We ran PBEsol+D3 on SrCa2Ga4 (Immm) (+3.6% biaxial strain in the (001) plane) and found that its electronic density of states near the Fermi level (within about 0.2 eV) is 0.595 states/eV per atom, its ΔE vs. the undeformed cell is 14.01 meV atom⁻¹ and its ⟨σ<sub>∥</sub>⟩ (tension positive) is 2.423 GPa. When orthorhombic MoZrTa<sub>2</sub>Si<sub>2</sub> (#42) is calculated with PBEsol+DMFT, the largest screened d-shell local moment in the paramagnetic phase is 0.148 μ_B, the max. instantaneous d moment is 1.776 μ_B and the mass enhancement m*/m is 1.050. We ran r²SCAN+U on orthorhombic CaNi<sub>2</sub>O(PO<sub>4</sub>)<sub>2</sub> (#62) and found that its orbital-resolved DOS at E<sub>F</sub> for Ca 3d (eV⁻¹ per Ca atom) is 0.013, its orbital-resolved DOS at E<sub>F</sub> for Ni 3d (eV⁻¹ per Ni atom) is 0.19, its orbital-resolved DOS at E<sub>F</sub> for P 3p (eV⁻¹ per P atom) is 0.003 and its orbital-resolved DOS at E<sub>F</sub> for O 2p (eV⁻¹ per O atom) is 0.13. When hexagonal CaAuAs (#187) is calculated with optB88-vdW, the Debye temperature Θ<sub>D</sub> from the average sound velocity is 206.1 K. We ran HSE06 on trigonal NaBa<sub>3</sub>Tc<sub>2</sub>O<sub>9</sub> (#164) and found that its calculated minimum direct energy gap is 0.70 eV. We ran r2SCAN on YNiC (P42/mmc) and found that its atomic volume is 15.1 Å^3/atom. We ran r2SCAN on NbVCu (P21/m) and found that its C44 is 71.3 GPa, its C55 is 57.1 GPa, its C66 is 59.6 GPa, its C15 is -4.9 GPa, its C25 is 14.5 GPa and its C35 is -16.8 GPa. When Cr4SnSe8 (R-3m) is calculated with r2SCAN (remark: metallic, and in good metals electrons carry most of the heat), the K/G is 1.66, the longitudinal wave speed c<sub>L</sub> is 3.79 km/s, the shear wave velocity is 2.19 km/s, the Debye velocity is 2.43 km/s, the Debye temperature θ<sub>D</sub> is 254 K and the minimal lattice thermal conductivity (k<sub>min</sub>) is 0.56 W/(m K). We ran r2SCAN on rhombohedral CaSc<sub>2</sub>PaS<sub>6</sub> (#146) and found that its local magnetic moment on Pa is 0.91 μ_B. When La2CoCrO6 (R-3) is calculated with r²SCAN+U and HSE06, the strongest infrared line wavenumber is 422 cm⁻¹, the intensity of the strongest infrared line is 2553 km/mol, the ΣI_IR is 9913 km/mol and the maximum polar LO phonon wavenumber is 709 cm⁻¹. We ran PET-OMAD-S (machine-learned potential) on Sc4AsTeSe3 (P-1) (P-1 order with 39% unlike pairs) and found that its E<sub>form</sub> is -1.51 eV per atom. When WGe2 (Pnma) is calculated with r²SCAN + SOC (remark: The undoped crystal's own electrons and holes change the coefficient by 10 μV/K or more up to 10²¹ per cm³ at 300 K, up to 10²¹ at 600 K and up to 10²¹ at 900 K, and the second set's often at heavier doping and lower temperature too. Those values hang on the overlap, and on giving electrons and holes the same relaxation time. HSE06 gives these bands no gap), the undoped Seebeck coefficient at 600 K is 9 μV K⁻¹.